Crystal	Space group	System	Functional	Remark	Result
CaScNi$_2$Ga	Imm2, #44	-	DFT (r2SCAN)	-	V$_{zz}$(Ca) -2.15 ×10²¹ V/m²; (V$_{xx}$ − V$_{yy}$)/V$_{zz}$ at the Ca site 0.43; absolute value of the nuclear quadrupole coupling constant of calcium 2.12 MHz; highest ν$_{NQR}$(Ca) 0.446 MHz; V$_{zz}$(Sc) 2.57 ×10²¹ V/m²; (V$_{xx}$ − V$_{yy}$)/V$_{zz}$ at the Sc site 0.44
Ca$_3$In$_2$As$_4$	Pnnm, #58	-	r2SCAN+rVV10	-	elastic constant C$_{11}$ 69.2 GPa; elastic constant C$_{12}$ 24.8 GPa; elastic constant C$_{13}$ 34.5 GPa; elastic constant C$_{22}$ 102 GPa; elastic constant C$_{23}$ 36.3 GPa; elastic constant C$_{33}$ 115 GPa
chalcopyrite copper indium ditelluride	-	-1.5% (110) biaxial strain	PET-OMAD-S (machine-learned potential)	-	minimum optical phonon frequency ω$_{min}$ at the Γ point (imaginary modes negative) 43.81 cm^-1
Mg$_3$RhCu$_2$	P$\bar{3}$m1, #164	-	DFT (r2SCAN)	-	interband contribution to ε$_2$ at 3 eV 7.2; interband contribution to ε$_2$ at 5 eV 3.5
Al$_2$TeSe$_4$	I4/m, #87	Cl$_{\mathrm{Se}}$ center, site fraction 1/16	MS2	-	net spin magnetic moment per cell 1 μB; largest local spin magnetic moment μ$_{spin}$ 0.370 μB
Li$_3$La$_2$PuSe$_6$	C2/m, #12	-	r2SCAN+rVV10	-	d$_{NN}$(Li–Se) 2.82 angstrom; d$_{NN}$(Pu–Se) 2.92 angstrom; d$_{NN}$(La–Se) 2.99 angstrom
Rb$_2$TlCd$_2$Br$_7$	I4/mmm, #139	-	r2SCAN+rVV10	-	d$_{NN}$(Cd–Br) 2.68 angstrom; d$_{NN}$(Rb–Br) 3.38 angstrom; d$_{NN}$(Tl–Br) 3.72 angstrom
hafnon (hafnium orthosilicate)	-	N$_{\mathrm{O}}$ center	hybrid DFT (HSE06)	N_O(+5) may not be converged; the host may rearrange around N_O(+5)	(+5/+2) transition level above the valence band 0.94 eV; (+5/+2) transition level below the conduction band 6.30 eV
Ba$_2$SrMoO$_6$	P2$_1$/c, #14	-	DFT (r2SCAN)	-	hole effective mass at 14 degrees from the crystallographic c direction 3.2 m₀; hole mass 14° off the bc-plane normal 9.1 m₀; m$_h$* along b 9.4 m₀
Ti$_4$Ta$_3$	P2$_1$/m, #11	-	DFT (r2SCAN)	-	d$_{NN}$(Ta–Ta) 2.79 angstrom; d$_{NN}$(Ti–Ti) 2.79 angstrom
BaCdGe	P6$_3$/mmc, #194	-	DFT (r2SCAN)	metallic, and in good metals electrons carry most of the heat	ratio of bulk modulus to shear modulus 1.40; longitudinal speed of sound 3.67 km/s; sound velocity v$_T$ (shear mode) 2.22 km/s; v$_m$ 2.45 km/s; Debye temperature 233 K; minimum lattice thermal conductivity κ$_{min}$ 0.46 W m⁻¹ K⁻¹
Na3OsN2	P21/c	-	DFT (r2SCAN)	-	average Bader volume per Na atom 9.6 Å3; average Bader volume per Os atom 29.9 Å3; average Bader volume per N atom 21.3 Å3